DFT results

LiInF4 in P3; r²SCAN; density: 4.46 g/cm³; energy above competing phases: 44 meV/atom; cohesive energy: 4.15 eV/atom
β′-CdAg; GGA-PBEsol; density: 10.13 g/cm³; mean distance to the nearest neighbour: 2.862 Å; lattice constant a: 3.305 Å; mean distance from the Cd site to its 8 nearest neighbours: 2.862 Å; vs measured: a = 3.332 Å (β, CsCl type)
Tl3CrF6 in Fm-3m; r2SCAN+U; density: 7.11 g/cm³
NaBaOsH7 in C2221; r²SCAN; density: 4.67 g/cm³; cohesive energy: 3.21 eV/atom
TlAgHg3S4 in C2; r2SCAN+rVV10; density: 7.81 g/cm³; energy above competing phases: 80 meV/atom; cohesive energy: 2.41 eV/atom
ScVCrSn in F-43m; r2SCAN+rVV10; density: 6.18 g/cm³; cohesive energy: 4.43 eV/atom
Sr3Co2O4Cl2 in I4/mmm; r2SCAN+U; density: 4.75 g/cm³; energy above competing phases: 20 meV/atom
Na2BeSi5O12 in C2; r²SCAN; density: 3.28 g/cm³; energy above competing phases: 101 meV/atom; cohesive energy: 5.97 eV/atom
Gd2YH4 in R-3m; r²SCAN; density: 6.17 g/cm³; energy above competing phases: 33 meV/atom; cohesive energy: 3.70 eV/atom; states at Fermi level: 0.30 per eV per atom
Bi2WO6 in Fmm2; r²SCAN; density: 9.22 g/cm³; energy above competing phases: 10 meV/atom; cohesive energy: 5.12 eV/atom; vs measured: Bi2WO6 (Pca21): density 9.5 g/cm³
Y2Ni2Sn in Immm; r²SCAN; density: 6.93 g/cm³; energy above competing phases: 19 meV/atom; cohesive energy: 4.75 eV/atom; states at Fermi level: 0.67 per eV per atom
distorted trirutile CrTa2O6; r2SCAN+U+rVV10; density: 8.18 g/cm³; energy above competing phases: 23 meV/atom